| Compound | Symmetry | Case | Method | Atomic volume [Å³/atom] |
|---|---|---|---|---|
| ordered TaW0.5Mo1.5 | Cmmm | - | DFT-r2SCAN | 16.3 |
| Fr2LuAgBr6 | Fm-3m | - | r2SCAN+rVV10 | 34.2 |
| cadmium orthosilicate | P-3m1 | - | DFT (LDA) | 12.8 |
| IrMoO5 | Amm2 | at 8 GPa | PET-OMat-S (machine-learned potential) | 12.9 |
| Ag2Br2Cl | C2/c | - | r2SCAN+rVV10 | 24.3 |
| NbMoS4 | R3m | 2 + 2 superlattice | HSE06+D3(BJ) | 17.2 |
| CdZn2MoN4 | Pmn21 | - | DFT-r2SCAN | 13.1 |
| CoGa2 | Fddd | - | DFT-PBEsol | 13.7 |